Simulation summary

| crystal | symmetry | theory | result | lab value |
|---|---|---|---|---|
| KMnGeF$_{5}$ | C2/c, monoclinic | r2SCAN+U | energy above hull 182 meV/atom; density 3.22 g/cm³ | - |
| LiCuSn$_{2}$Cl$_{6}$ (lithium copper tin chloride) | R3, rhombohedral | r2SCAN+rVV10 | energy above hull 53 meV/atom; cohesive energy 3.29 eV/atom; density 3.55 g/cm³; formation energy with spin-orbit coupling -1.231 eV/atom | - |
| Ca$_{5}$PaN$_{5}$ (calcium protactinium nitride) | C2/m, monoclinic | DFT-r2SCAN | energy above hull 33 meV/atom; cohesive energy 5.02 eV/atom; density 4.53 g/cm³; formation energy with spin-orbit coupling -1.323 eV/atom | - |
| CaSb$_{2}$F$_{12}$ | P$\bar{1}$, triclinic | r2SCAN+rVV10 | energy above hull 0.0 meV/atom; cohesive energy 4.11 eV/atom; density 3.99 g/cm³; formation energy with spin-orbit coupling -2.876 eV/atom | - |
| C$_{2}$H$_{8}$N$_{10}$O$_{4}$ | P2$_{1}$/c, monoclinic | r2SCAN+rVV10 | energy above hull 495 meV/atom; cohesive energy 3.98 eV/atom; density 1.99 g/cm³ | - |
| GdYCu$_{2}$O$_{4}$ (gadolinium yttrium copper oxide) | P$\bar{3}$m1, trigonal | DFT-r2SCAN | energy above hull 23 meV/atom; cohesive energy 5.95 eV/atom; density 5.80 g/cm³ | - |
| Ba$_{2}$Ge$_{2}$Se$_{5}$ | Pnma, orthorhombic | r2SCAN+rVV10 | energy above hull 0.0 meV/atom; cohesive energy 4.21 eV/atom; density 5.11 g/cm³ | Ba2Ge2Se5 (orthorhombic): density 5.113 g/cm³ (calculated from X-ray cell) |
| Nb$_{3}$SBr$_{3}$Cl$_{4}$ | P3m1, trigonal | r2SCAN+rVV10 | energy above hull 19 meV/atom; cohesive energy 4.45 eV/atom; density 4.47 g/cm³ | - |
| Ba$_{2}$SeS | R3m, rhombohedral | r2SCAN+rVV10 | energy above hull 79 meV/atom; cohesive energy 4.90 eV/atom; density 4.68 g/cm³ | - |
| MnGa$_{2}$AlS$_{6}$ (manganese gallium aluminum sulfide) | C2/c, monoclinic | DFT-r2SCAN | energy above hull 66 meV/atom; cohesive energy 3.91 eV/atom; density 3.59 g/cm³ | - |
| TlAuPaTe$_{3}$ (thallium gold protactinium telluride) | P2$_{1}$/m, monoclinic | r2SCAN+rVV10 | energy above hull 27 meV/atom; cohesive energy 4.06 eV/atom; density 8.56 g/cm³; formation energy with spin-orbit coupling -0.592 eV/atom | - |
| Gd$_{3}$Si$_{2}$S$_{8}$At | C2/c, monoclinic | DFT-r2SCAN | energy above hull 7 meV/atom; density 5.08 g/cm³; formation energy with spin-orbit coupling -1.576 eV/atom | - |